Q: What does r2SCAN+rVV10 and r2SCAN give for GaInZnTe2Se2 (space group C2, monoclinic) (remark: signs depend on the cell's orientation)?
A: The piezoelectric matrix element e34 (stress-charge form) is 0.07 C/m2 and the piezoelectric matrix element e36 (stress-charge form) is -0.07 C/m2.

Q: What does DFT (r2SCAN) give for AlAsO4 (space group Cmmm)?
A: The ratio of bulk modulus to shear modulus is 1.48, the compressional wave velocity is 9.36 km/s, the transverse speed of sound is 5.58 km/s, the average sound velocity is 6.18 km/s, the Debye characteristic temperature is 886 K and the minimal lattice thermal conductivity (k_min) is 2.6 W/m·K.

Task: estimate the r2SCAN+rVV10 result for Sn2P2Se6 (space group P21/c, monoclinic) (at T = 300 K).
Answer: ω at 50% κph accumulation (100 nm grains) 25 cm⁻¹ and ω at 90% κph accumulation (100 nm grains) 83 cm⁻¹

Q: What does r2SCAN+rVV10 give for calcium gallium bromide (CaGa2Br8) (space group C2/m, monoclinic)?
A: The n-type DOS effective mass is 0.52 m_e, the CB effective density of states at 300 K is 9.4e+18 cm^-3, the ΔE to next CB is 0.61 eV, the mh* is 3.9 m_e, the DOS effective mass m*_DOS (holes) is 6.2 m_e and the Nv at 300 K is 3.8e+20 cm^-3.

Task: estimate the r2SCAN+rVV10 result for CoH4C6O3 (space group P-1, triclinic).
Answer: Co 3d orbital occupancy per atom 7.7, mean energy of the filled cobalt 3d states measured from the valence band edge -2.20 eV, H 1s orbital occupancy per atom 0.6, mean energy of the filled hydrogen 1s states measured from the valence band edge -6.02 eV, C 2p orbital occupancy per atom 2.6 and mean energy of the filled carbon 2p states measured from the valence band edge -5.50 eV

Task: estimate the DFT (r2SCAN) result for LaIrPoO6 (space group P312).
Answer: lowest zone-center optical phonon frequency (negative if imaginary) 80.33 cm⁻¹

Task: estimate the r2SCAN+rVV10 result for Ar(111) (Fm-3m) grown on V2O5(001) (P21/m).
Answer: work of separation 0.12 J/m², shortest interatomic distance across the interface 3.47 angstrom and interfacial dipole shift -0.06 eV

Q: What does DFT (r2SCAN) give for sodium uranium oxide (Na4UO5) (space group I4/m, tetragonal)?
A: The cV(298 K) is 0.508 J g⁻¹ K⁻¹.

Task: estimate the DFT (r2SCAN) result for La2Co3Ge (space group R-3m).
Answer: Ge 4s orbital occupancy per atom 1.4, centroid of the occupied Ge 4s PDOS (EF = 0) -8.56 eV, Ge 4p orbital occupancy per atom 3.0 and centroid of the occupied Ge 4p PDOS (EF = 0) -2.67 eV

Task: estimate the DFT (r2SCAN) result for Zr2MnFe (space group P4/mmm).
Answer: enthalpy of formation -0.03 eV/atom

Task: estimate the HSE06+SOC result for holes in Ba4HfO6 (space group R-3c).
Answer: peak relaxation-time-normalized power factor at 300 K with S at least 100 μV K⁻¹ in absolute value 4.8 ×10¹⁰ W/(m K² s)

Q: What does vdW-DF-cx+U give for a (001) thin film of La5P4As (~11 Å slab cut parallel to {110} of the cubic parent structure, with Ce occupying the outermost La sites)?
A: The electronic density of states near the Fermi level (within about 0.2 eV) is 2.001 states/eV per atom, the degree of spin polarisation around EF is 81.15 % and the largest single-site spin moment (m_max) is 0.770 Bohr magnetons.

Task: estimate the DFT (r2SCAN) result for strontium calcium oxide (SrCaO2) (space group R-3m, rhombohedral) (at T = 600 K).
Answer: 3rd-order/2nd-order force ratio in percent for thermal displacements with classical statistics 21, Γ_4ph as a percentage of Γ_total for heat-carrying phonons 13 and percentage contribution of tunneling to thermal conductivity 7

Task: estimate the DFT (r2SCAN) result for the HfIn7Ge7BO28 (-212) surface (space group P1, triclinic).
Answer: surface energy γ 1.08 J/m²

Task: estimate the rVV10 result for C3H6N10O3 (space group P1, triclinic) (under 4 GPa).
Answer: directionally averaged hole effective mass (harmonic mean) 1.764 m_e

Q: What does hybrid DFT (HSE06) give for magnesium replacing aluminum in gallium aluminum antimonide (GaAl4Sb5) (space group Imm2, orthorhombic) (Wyck. 4d, x/a = 0, y/b = 0.2, z/c = 0.0)?
A: The trap level Et − Ev (−1/0) is 0.03 eV and the trap depth Ec − Et (−1/0) is 1.57 eV.

Task: estimate the r2SCAN+rVV10 shifted to the HSE06 gap result for Mg2I3Br (space group C2/m, monoclinic).
Answer: static refractive index n(0) 1.99, high-frequency relative permittivity 3.97, refractive index n (λ = 589 nm) 2.05, zero-frequency electronic birefringence Δn(0) 0.034, birefringence value (Δn) at λ = 589 nm 0.039 and reciprocal dispersive power 26

Task: estimate the DFT (LDA) result for sodium iridium oxide (Na2IrO3) (space group C2/m, monoclinic).
Answer: volume 10.7 Å³/atom

Q: What does DFT (r2SCAN) give for the (101) surface of Zn23Be8PtTe32 (space group P-42m)?
A: The surface energy γ is 0.33 J/m².

Task: estimate the DFT (r2SCAN) result for RuPt intermetallic (space group Pmmn, orthorhombic).
Answer: maximum ρλ over the transport axes 9.54 ×10⁻¹⁶ Ω m²

Task: estimate the DFT (r2SCAN) result for Nb5Cu2 intermetallic (space group I4/mmm, tetragonal).
Answer: crystallographic density Dx 8.575 g cm⁻³, average nearest-neighbor distance ⟨dNN⟩ 2.724 angstrom, cell parameter a 3.285 angstrom, cell parameter along the c axis 21.23 angstrom and average nearest-neighbor distance at the 14-coordinate Cu site 2.877 angstrom

Task: estimate the r2SCAN+SOC result for holes in TlAlSiO4 (space group Pnma).
Answer: maximum PF/τ at 300 K 21 ×10¹⁰ W/(m K² s), maximum PF/τ at 600 K 27 ×10¹⁰ W/(m K² s) and maximum PF/τ at 900 K 27 ×10¹⁰ W/(m K² s)

Task: estimate the DFT (r2SCAN) result for alpha-TiY2O5.
Answer: r2SCAN Eg w/o SOC 3.86 eV

Q: What does r2SCAN+rVV10 give for C12H11N3OS (space group P-1)?
A: The K0 is 14 GPa.